{"compound": "kyanite (Al2SiO5)", "space_group": "P-1", "system": "at 600 K", "method": "r²SCAN", "lattice thermal conductivity within one 100 nm grain (a) [W/(m K)]": 8.2, "lattice thermal conductivity within one 100 nm grain (b) [W/(m K)]": 7.0, "lattice thermal conductivity within one 100 nm grain (c) [W/(m K)]": 8.3}